Simulation summary

formula, symmetry, theory, result
TaCo2Zn, Fm-3m, r²SCAN, logarithmic volume derivative of the magnetic moment 1.84; bulk modulus (K) 193 GPa
TiTa6C3S6, C2/m, r²SCAN, logarithmic volume derivative of the magnetic moment 1.92; bulk modulus (K) 119 GPa
Ba2CoIr3O12, C2/m, r2SCAN+U, logarithmic volume derivative of the magnetic moment 2.75; bulk modulus (K) 116 GPa
BaNi, P63/mmc, r2SCAN+rVV10, logarithmic volume derivative of the magnetic moment 1.24; bulk modulus (K) 20.9 GPa
Fe2NiPd9, P4/mmm, r²SCAN, logarithmic volume derivative of the magnetic moment 0.24; bulk modulus (K) 175 GPa
Ti5V7, P-3m1, r²SCAN, logarithmic volume derivative of the magnetic moment 5.11
Ca2NiN2, C2/m, r²SCAN, logarithmic volume derivative of the magnetic moment 1.18; bulk modulus (K) 78.0 GPa
SrMg2Ni9, R-3m, r²SCAN, logarithmic volume derivative of the magnetic moment 1.49; bulk modulus (K) 129 GPa
Ti2NiRu, P4/mmm, r²SCAN, logarithmic volume derivative of the magnetic moment 2.12; bulk modulus (K) 193 GPa
ScFeIr, Imma, r²SCAN, logarithmic volume derivative of the magnetic moment 0.94; bulk modulus (K) 171 GPa
Co6Ni5Rh, Cmmm, r²SCAN, logarithmic volume derivative of the magnetic moment 0.47; bulk modulus (K) 214 GPa
CaYCo4P4, P4/mmm, r²SCAN, logarithmic volume derivative of the magnetic moment 0.81; bulk modulus (K) 128 GPa